{"formula": "Ge1 Se4 Sr3", "sg": "Pmn2₁", "xc": "r2SCAN+rVV10 shifted to the HSE06 gap", "refractive index along the a axis at 589 nm": 2.70, "n (E ∥ b, λ = 589 nm)": 2.67, "real part of the refractive index for E ∥ c at 589 nm": 2.67}
{"formula": "Na2TeI6", "sg": "R-3", "xc": "r2SCAN+rVV10 shifted to the HSE06 gap", "real part of the refractive index at 589 nm with the electric field perpendicular to c": 3.02, "real part of the refractive index for E ∥ c at 589 nm": 3.10}
{"formula": "Cs1 O1 Rb1 S1 Se1 Si1", "sg": "C2/m", "xc": "r2SCAN+rVV10 shifted to the HSE06 gap", "n (E ∥ b, λ = 589 nm)": 1.78, "refractive index at 589 nm at 53° to the c axis": 1.84, "real part of the refractive index at 589 nm with the electric field 14° off the a axis": 1.98}
{"formula": "Mg3 O6 Po1", "sg": "R3̄", "xc": "r2SCAN shifted to the HSE06 gap", "real part of the refractive index at 589 nm with the electric field perpendicular to c": 2.00, "real part of the refractive index for E ∥ c at 589 nm": 1.98}